hexagonal MgB2, at 5 GPa / DFT (PBEsol) / resistivity times mean free path, ρλ (in the basal plane) 8.137 10⁻¹⁶ Ω m² / resistivity times mean free path, ρλ (along c) 10.18 10⁻¹⁶ Ω m²
Y2C [R-3m] / DFT (PBE) / resistivity times mean free path, ρλ (in the basal plane) 14.80 10⁻¹⁶ Ω m² / resistivity times mean free path, ρλ (along c) 38.25 10⁻¹⁶ Ω m²
beta′-AgMg, +3% biaxial strain in the (001) plane / DFT (r2SCAN) / resistivity times mean free path, ρλ (in the basal plane) 9.323 10⁻¹⁶ Ω m² / resistivity times mean free path, ρλ (along c) 9.302 10⁻¹⁶ Ω m² / energy relative to the unstrained cell 7.698 meV/atom
AlB2-type YB2 [P6/mmm], at 6 GPa / DFT (PBEsol) / resistivity times mean free path, ρλ (in the basal plane) 9.852 10⁻¹⁶ Ω m² / resistivity times mean free path, ρλ (along c) 14.03 10⁻¹⁶ Ω m²
cubic Pd [Fm-3m, no. 225], +1.2% uniaxial strain along [001] / DFT (PBE) / resistivity times mean free path, ρλ (in the basal plane) 4.365 10⁻¹⁶ Ω m² / resistivity times mean free path, ρλ (along c) 4.330 10⁻¹⁶ Ω m² / energy relative to the unstrained cell 0.584 meV/atom / uniaxial stress, positive in tension 0.978 GPa
hexagonal Al2Re [P63/mmc, no. 194] / DFT (PBEsol) / resistivity times mean free path, ρλ (in the basal plane) 15.02 10⁻¹⁶ Ω m² / resistivity times mean free path, ρλ (along c) 32.10 10⁻¹⁶ Ω m² / Poisson's ratio (Hill average) 0.335
bcc W, +1% biaxial strain in the (111) plane / DFT (PBEsol) / resistivity times mean free path, ρλ (in the basal plane) 8.272 10⁻¹⁶ Ω m² / resistivity times mean free path, ρλ (along c) 8.073 10⁻¹⁶ Ω m² / energy relative to the unstrained cell 5.300 meV/atom / mean in-plane stress, positive in tension 5.365 GPa
trigonal IrRu [P-3m1, no. 164] / DFT (r2SCAN) / resistivity times mean free path, ρλ (in the basal plane) 4.898 10⁻¹⁶ Ω m² / resistivity times mean free path, ρλ (along c) 5.669 10⁻¹⁶ Ω m²
beta-brass (ZnCu), +2% biaxial strain in the (111) plane / DFT (r2SCAN) / resistivity times mean free path, ρλ (in the basal plane) 7.225 10⁻¹⁶ Ω m² / resistivity times mean free path, ρλ (along c) 7.111 10⁻¹⁶ Ω m² / energy relative to the unstrained cell 8.217 meV/atom / mean in-plane stress, positive in tension 5.231 GPa
hcp Zn [P63/mmc, no. 194] / DFT (PBEsol) / resistivity times mean free path, ρλ (in the basal plane) 10.13 10⁻¹⁶ Ω m² / resistivity times mean free path, ρλ (along c) 7.896 10⁻¹⁶ Ω m²
α-Ti [P63/mmc] / RPBE / resistivity times mean free path, ρλ (in the basal plane) 13.07 10⁻¹⁶ Ω m² / resistivity times mean free path, ρλ (along c) 10.54 10⁻¹⁶ Ω m²
D022 Al3Ti / DFT (r2SCAN) / resistivity times mean free path, ρλ (in the basal plane) 13.95 10⁻¹⁶ Ω m² / resistivity times mean free path, ρλ (along c) 15.22 10⁻¹⁶ Ω m²
CsCl-type LaMg, -1% uniaxial strain along [001] / DFT (r2SCAN) / resistivity times mean free path, ρλ (in the basal plane) 15.53 10⁻¹⁶ Ω m² / resistivity times mean free path, ρλ (along c) 16.40 10⁻¹⁶ Ω m² / energy relative to the unstrained cell 0.225 meV/atom / uniaxial stress, positive in tension -0.241 GPa
VSe [P63/mmc], on the lattice of VP / DFT (PBEsol) / resistivity times mean free path, ρλ (in the basal plane) 11.23 10⁻¹⁶ Ω m² / resistivity times mean free path, ρλ (along c) 6.617 10⁻¹⁶ Ω m²
WIr2Cu [P4/mmm], on the lattice of WIr2Al / DFT (r2SCAN) / resistivity times mean free path, ρλ (in the basal plane) 5.650 10⁻¹⁶ Ω m² / resistivity times mean free path, ρλ (along c) 8.490 10⁻¹⁶ Ω m²
tetragonal CuMo [P4/mmm, no. 123] / DFT (r2SCAN) / resistivity times mean free path, ρλ (in the basal plane) 4.947 10⁻¹⁶ Ω m² / resistivity times mean free path, ρλ (along c) 12.30 10⁻¹⁶ Ω m²
V2WCN2 [P3m1] / DFT (PBEsol) / resistivity times mean free path, ρλ (in the basal plane) 22.87 10⁻¹⁶ Ω m² / resistivity times mean free path, ρλ (along c) 62.19 10⁻¹⁶ Ω m² / Poisson's ratio (Hill average) 0.204 / longitudinal speed of sound in a polycrystal 8.531 km/s / transverse speed of sound in a polycrystal 5.200 km/s / elastic Debye temperature 819.2 K
Ti2NbCN2 [I4mm] / DFT (PBEsol) / resistivity times mean free path, ρλ (in the basal plane) 6.182 10⁻¹⁶ Ω m² / resistivity times mean free path, ρλ (along c) 16.92 10⁻¹⁶ Ω m² / Poisson's ratio (Hill average) 0.235 / longitudinal speed of sound in a polycrystal 9.305 km/s / transverse speed of sound in a polycrystal 5.478 km/s / elastic Debye temperature 840.6 K
WC-type MoP, +0.8% uniaxial strain along [0001] / DFT (PBEsol) / resistivity times mean free path, ρλ (in the basal plane) 12.43 10⁻¹⁶ Ω m² / resistivity times mean free path, ρλ (along c) 8.958 10⁻¹⁶ Ω m² / energy relative to the unstrained cell 1.175 meV/atom / uniaxial stress, positive in tension 3.244 GPa
bcc Rb, +2.4% biaxial strain in the (111) plane / vdW-DF-cx / resistivity times mean free path, ρλ (in the basal plane) 22.27 10⁻¹⁶ Ω m² / resistivity times mean free path, ρλ (along c) 22.32 10⁻¹⁶ Ω m² / energy relative to the unstrained cell 2.494 meV/atom / mean in-plane stress, positive in tension 0.263 GPa
rhombohedral MoRu [R-3m, no. 166], on the lattice of RuRh / DFT (PBEsol) / resistivity times mean free path, ρλ (in the basal plane) 3.907 10⁻¹⁶ Ω m² / resistivity times mean free path, ρλ (along c) 5.624 10⁻¹⁶ Ω m²
β-AlLi [Fd-3m, no. 227], +2% biaxial strain in the (001) plane, other dimensions held / DFT (PBEsol) / resistivity times mean free path, ρλ (in the basal plane) 29.74 10⁻¹⁶ Ω m² / resistivity times mean free path, ρλ (along c) 37.96 10⁻¹⁶ Ω m² / energy relative to the unstrained cell 4.026 meV/atom / mean in-plane stress, positive in tension 1.968 GPa
δ′-NbN [P63/mmc], -1% biaxial strain in the (0001) plane / DFT (r2SCAN) / resistivity times mean free path, ρλ (in the basal plane) 30.12 10⁻¹⁶ Ω m² / resistivity times mean free path, ρλ (along c) 20.92 10⁻¹⁶ Ω m² / energy relative to the unstrained cell 5.222 meV/atom / mean in-plane stress, positive in tension -7.956 GPa
tetragonal CuRhRuNb [P4mm, no. 99], on the lattice of NbRuRhAl / DFT (PBEsol) / resistivity times mean free path, ρλ (in the basal plane) 10.04 10⁻¹⁶ Ω m² / resistivity times mean free path, ρλ (along c) 34.53 10⁻¹⁶ Ω m²